DFT results

1. VS3 [P2_1/m]: r2SCAN mean V spin magnetic moment including the spin polarization it induces 0.87 μ_B
2. LiZrIrSn [F-43m]: r2SCAN+rVV10 calculated band gap 1.78 eV
3. Ag2TaV2S6 [P-1]: r2SCAN splitting between the top valence band and the next same-spin band 0.17 eV
4. Na3Sc3UTe8 [R-3m]: r2SCAN+rVV10 splitting between the top valence band and the next same-spin band 0.34 eV
5. RhPSe [Pca2_1]: r2SCAN ratio of bulk to shear moduli (K/G) 1.53, longitudinal elastic wave velocity (vl) 6.37 km s⁻¹, shear-wave speed cs 3.77 km s⁻¹, Debye velocity 4.17 km s⁻¹, Debye temperature 488 K, lower limit of lattice thermal conductivity 1.2 W m⁻¹ K⁻¹
6. MnIr2Zn [Fm-3m]: r2SCAN electron occupation of the 3d subshell per manganese atom 5.5, manganese 3d band centre (filled states only, Fermi level at zero) -2.92 eV, electron occupation of the 5d subshell per iridium atom 8.2, iridium 5d band centre (filled states only, Fermi level at zero) -2.99 eV, electron occupation of the 3d subshell per zinc atom 9.9, zinc 3d band centre (filled states only, Fermi level at zero) -7.13 eV
7. TlAlCl4 [Pnma]: HSE06 calculated lowest direct bandgap 5.90 eV, calculated E_gap with SO coupling 5.42 eV, calculated direct gap Eg,dir with spin-orbit coupling included 5.46 eV
8. Bi2ScIrO8 [Cmmm]: r2SCAN net spin moment 0.12 Bohr magnetons per atom
9. MgPd7Cu4 [P-1]: r2SCAN worst-axis ρ0λ 21.4 ×10⁻¹⁶ Ω m²
10. ZnInAlO4 [Cmcm], Si(Al): r2SCAN with HSE06 band edges (+1/0) charge transition level above the VBM 3.30 eV, (+1/0) charge transition level below the CBM 0.03 eV
11. Sr2Ir4InSb3 (100) [P-4m2], SrIr2InSb termination above SrIr2Sb2: r2SCAN vacuum work function 3.82 eV
12. HfZr3Sb2 [P-4m2]: r2SCAN electronic DOS at the Fermi energy 0.59 per eV per atom
13. Gd2MoO3(SeO3)3 [P-1]: HSE06 calculated band gap 4.21 eV
14. MnFe [C2/m]: r2SCAN orbital-resolved DOS at EF for Mn 3d (eV⁻¹ per Mn atom) 0.33, orbital-resolved DOS at EF for Fe 3d (eV⁻¹ per Fe atom) 0.59
15. (H3O)SbBr6·2H2O [P21/c]: r2SCAN+rVV10 mean atoms-in-molecules (AIM) basin volume for Sb 15.1 Å3, mean atoms-in-molecules (AIM) basin volume for O 18.0 Å3, mean atoms-in-molecules (AIM) basin volume for H 2.0 Å3, mean atoms-in-molecules (AIM) basin volume for Br 35.9 Å3
16. Ba2UBe2P4 [C2/m]: r2SCAN local magnetic moment on U 1.87 μ_B
17. Ta2FeB2 [P4/mbm]: r2SCAN lattice vibrational free energy at 50 K 64 meV atom⁻¹, lattice vibrational free energy at 100 K 63 meV atom⁻¹, lattice vibrational free energy at 200 K 53 meV atom⁻¹, lattice vibrational free energy at 298 K 36 meV atom⁻¹, lattice vibrational free energy at 600 K -53 meV atom⁻¹, lattice vibrational free energy at 1000 K -227 meV atom⁻¹
18. NbOF3 [Aem2], 300 K: r2SCAN+rVV10 lattice thermal conductivity 4.0 W m⁻¹ K⁻¹, κ_lat without phonon-isotope scattering 4.0 W m⁻¹ K⁻¹, phonon thermal conductivity κph in grains of size 100 nm 3.6 W m⁻¹ K⁻¹, lattice thermal diffusivity αL 1.5 mm²/s, heat capacity at constant volume (Cv) 2.59 MJ/(m³ K), anharmonic phonon line width in % of frequency (heat-capacity-weighted average) 3.7
19. ZrS3 [P2_1/m]: r2SCAN+rVV10 hole DOS effective mass 2.2 m₀, effective density of states for holes at T = 300 K 8.2e+19 per cm³, energy offset between the first and second valence bands 0.00 eV
20. Mg2ZnO3 (100) [Cmc2_1], 9.8 Å slab: r2SCAN calculated band gap 3.06 eV
21. TaNbBi2 [Pmm2]: MS2 calculated band gap 0.00 eV
22. Cr2O(PO4) [C2/c]: r2SCAN+U electric field gradient Vzz at P 2.41 ×10²¹ V/m², quadrupole asymmetry parameter for phosphorus 0.67
23. Rb2PdSSe [Imm2]: r2SCAN (remark: doubtful) hole effective mass (harmonic mean over directions) 1.211 m₀
24. Ga3Al2PAs4 [R3m], -0.8% axial strain in the [11-20] direction: PET-OMat-S+D3(BJ) (machine-learned potential) wavenumber of the lowest-lying optical phonon at the Brillouin zone centre (negative if imaginary) 43.28 1/cm
25. VPo2 [C2/m]: r2SCAN+rVV10 volume per atom 28.4 Å³/atom
26. Ca2Al3Si3O13 [P2_1/m]: HSE06 magnitude of the largest O magnetic moment within atomic spheres 0.70 μ_B
27. Ba2CuZn6Al [R-3m]: r2SCAN electric field gradient Vzz at Al 0.85 ×10²¹ V/m², quadrupole asymmetry parameter for aluminum 0.00, absolute value of eQV_zz/h at the aluminum nucleus 3.02 MHz, highest ν_NQR(Al) 0.906 MHz
28. Hf3GeO8 [I-42m]: HSE06 B (HSE06) 228 GPa, HSE06 shear modulus G 50 GPa, HSE06 Young's modulus 140 GPa
29. TaMo3S7Te [P3m1], neutral V(S) (site 1 of 7), 36-atom host supercell, chemical potentials taken from the elemental phases: HSE06 (remark: doubtful: it includes the strain energy of another functional's geometry) formation enthalpy 2.76 eV
30. Ca4Au3 [R-3m]: r2SCAN real part of the dielectric function at 633 nm -11, ε″(633 nm) 5.9
31. m-HfO2, Ba(Hf)-Ta(Hf) pair: HSE06 total magnetisation (charge state -1) 0 μ_B, total magnetisation (charge state -2) 1 μ_B
32. W3Mo (111) [Fm-3m], half a plane of Mo termination above W: r2SCAN outward displacement of the outermost Mo atoms relative to the slab centre -0.29 Å